DFT results

Within strained cells' stresses (r2SCAN+rVV10), GaAuZn₂Te₄ [#121] (temperature: 600, bands: hse06, carriers: holes, doping: 19) is found to have a longitudinal elastic stiffness given to AMSET of 86 GPa.
half-Heusler PbPdZr (temperature: 900, bands: hse06, carriers: electrons, doping: 19) was studied in strained cells' stresses (r2SCAN), where its longitudinal elastic stiffness given to AMSET equals 189 GPa.